Computed values

VN (100) (Fm-3m)/InGaP2 (001) (P-4m2) [zincblende (100)] | r2SCAN+rVV10 | shortest distance across: 2.01 Å | interface dipole: -0.670 eV
Ni3Se2 (01-12) (R32)/CuAlS2 (110) (I-42d) | r2SCAN+rVV10 | shortest distance across: 2.27 Å | interface dipole: -0.396 eV
YCu5 (10-10) (P6/mmm)/Cs2S (101) (Pnma) | r2SCAN+rVV10 | shortest distance across: 2.22 Å | interface dipole: 3.05 eV
P63/mmc Cr2AlC(0001) on P63/mmc InSe(0001) | r2SCAN+rVV10 | shortest distance across: 2.31 Å | interface dipole: -0.45 eV
AcH2 (111) (Fm-3m)/Cu2MgSiS4 (010) (Pmn21) | r2SCAN+rVV10 | shortest distance across: 1.62 Å | interface dipole: -1.26 eV
LaPt2 (100) (Fd-3m)/CaO (100) (Fm-3m) | r2SCAN+rVV10 | shortest distance across: 2.40 Å | interface dipole: 2.22 eV
P43212 Y2Ge2O7(001) on R-3c TeO3(10-11) | r2SCAN+rVV10 | shortest distance across: 1.88 Å
Zr (0001) (P63/mmc)/Ca3SnO (110) (Pm-3m) | r2SCAN+rVV10 | shortest distance across: 2.91 Å | interface dipole: 2.35 eV
Al (100) (Fm-3m)/Zn2SnO4 (001) (Imma) [spinel (100)] | r2SCAN+rVV10 | shortest distance across: 1.76 Å | interface dipole: 0.338 eV
TiH2 (101) (I4/mmm)/AlP (110) (F-43m) | r2SCAN+rVV10 | shortest distance across: 2.21 Å | interface dipole: -0.312 eV
AlSb (100) (F-43m)/CuAlTe2 (001) (I-42d), lattice match 4 | r2SCAN+rVV10 | shortest distance across: 2.52 Å
ThGe (100) (Fm-3m)/CaMg2Sb2 (10-11) (P-3m1) | r2SCAN+rVV10 | shortest distance across: 2.66 Å | interface dipole: 0.42 eV
Re (0001) (P63/mmc)/RbLaO2 (0001) (R-3m) | r2SCAN+rVV10 | shortest distance across: 3.49 Å | interface dipole: 3.15 eV
Hf5Ge3 (10-10) (P63/mcm)/YNiSb (110) (F-43m) | r2SCAN+rVV10 | shortest distance across: 2.57 Å | interface dipole: 0.231 eV
ScSb (100) (Fm-3m)/HfO2 (10-1) (P21/c) | r2SCAN+rVV10 | shortest distance across: 1.86 Å | interface dipole: 0.57 eV
Co2MnSi (111) (Fm-3m)/Al2O3 (0001) (R-3c) | r2SCAN+rVV10 | shortest distance across: 2.17 Å | interface dipole: 1.52 eV
Pnnm Pd2B(101) on Pnma CaTiO3(010) | r2SCAN+rVV10 | shortest distance across: 2.25 Å | interface dipole: 2.48 eV
C2/m In2Si2O7(110) on Fd-3m Si(100), fit 2 | r2SCAN+rVV10 | shortest distance across: 1.68 Å | interface dipole: -0.103 eV
I-42d SiO2(110) on I4/mmm Sr2ZnN2(110) | r2SCAN+rVV10 | shortest distance across: 1.74 Å
P4/nmm HfSiS(001) on Fm-3m MgS(100) | r2SCAN+rVV10 | shortest distance across: 3.29 Å | interface dipole: -0.0589 eV
Sn (110) (I41/amd)/Te (10-10) (P3121) | r2SCAN+rVV10 | shortest distance across: 2.93 Å | interface dipole: -0.05 eV
Ag (100) (Fm-3m)/MgIn2S4 (100) (Fd-3m) | r2SCAN+rVV10 | shortest distance across: 2.45 Å | interface dipole: -0.870 eV
Rh (110) (Fm-3m)/MgTe (11-20) (P63mc) | r2SCAN+rVV10 | shortest distance across: 2.64 Å | interface dipole: 0.22 eV
NbAs2 (20-1) (C2/m)/C (110) (Fd-3m) | r2SCAN+rVV10 | shortest distance across: 2.02 Å
BaNb7O9 (001) (P4/mmm)/BaZrO3 (100) (Pm-3m) | r2SCAN+rVV10 | shortest distance across: 2.08 Å | interface dipole: -1.88 eV
SiO2 (100) (P43212)/MoS2 (0001) (R3m) | r2SCAN+rVV10 | shortest distance across: 2.25 Å
Ir (111) (Fm-3m)/BiCuS2 (001) (Pnma) | r2SCAN+rVV10 | shortest distance across: 2.27 Å | interface dipole: 0.392 eV
AlInP2 (001) (P-4m2) [zincblende (100)]/BeTe (100) (F-43m), lattice match 2 | r2SCAN+rVV10 | shortest distance across: 2.18 Å
BiGaO3 (100) (Pcca)/SiO2 (001) (P41212) | r2SCAN+rVV10 | shortest distance across: 1.62 Å
Fd-3m Si(111) on P-6m2 InSe(0001) | r2SCAN+rVV10 | shortest distance across: 2.33 Å
NbP (001) (I41md)/ZnSe (110) (F-43m) | r2SCAN+rVV10 | shortest distance across: 2.61 Å
YGa2 (11-20) (P6/mmm)/Pb3O4 (110) (Pbam) | r2SCAN+rVV10 | shortest distance across: 1.85 Å | interface dipole: 0.49 eV